DFT results

Calculations on Ho3Na4NdTe8 (R-3m) with r2SCAN+rVV10 (remark: 4f levels left out) yield an energy above hull of 3 meV/atom, a density of 5.82 g/cm³ and a formation energy with spin-orbit coupling of -1.548 eV/atom. With r2SCAN+U, we obtain for MnO5Se2 (C2/c) an isochoric specific heat at 298 K of 0.531 J/(g K). Calculations on BiFeO3 (P4mm) with r2SCAN+U yield a computed band gap of 2.1 eV. Calculations on W2RuNi2Si4 (P3m1) with OFR2 yield a density of states within about 0.2 eV of the Fermi level of 0.427 states/eV per atom. Calculations on Co5ErP3 (Pnma) with r2SCAN yield a volume of 12 Å³/atom. With r2SCAN, we obtain for the (1 1 -4) surface of Nb2O9V4 (Cc) a surface energy of 1.6 J/m2. With r2SCAN, we obtain for weberite-type NbNd3O7 (Pnma) (remark: without LO-TO splitting) a top optical phonon of 845 cm-1. Calculations on CoNiZn2 (P4/mmm) with PET-OMat-S (machine-learned potential) yield an elastic constant C44 of 118.7 GPa, a Poisson's ratio (Hill average) of 0.320, a longitudinal speed of sound in a polycrystal of 5.221 km/s, a transverse speed of sound in a polycrystal of 2.688 km/s and an elastic Debye temperature of 392.2 K.